First-principles data

r2SCAN+rVV10 predicts that ZrF₄ (zirconium fluoride) (Ccce) has an a-axis hole mass m_h,a of 4.9 m_0, a hole effective mass along c of 5.6 m_0 and a b-axis hole mass m_h,b of 36 m_0. r²SCAN predicts that BaCu2Se2 (Fddd) has an a-axis hole mass m_h,a of 0.35 m_0, a hole effective mass along c of 1.4 m_0 and a b-axis hole mass m_h,b of 3.3 m_0. r²SCAN predicts that Ag₂AlBO₄ (I4̄) has a hole effective mass in the ab plane of 4.4 m_0 and a hole effective mass along c of 12 m_0. r²SCAN gives Sr₂BiRuO₆ (P2₁/c) a hole effective mass at 11° from the a axis of 0.32 m_0, a b-axis hole mass m_h,b of 0.96 m_0 and a valence-band hole effective mass at an angle of 11° to the reciprocal axis c* of 1.2 m_0.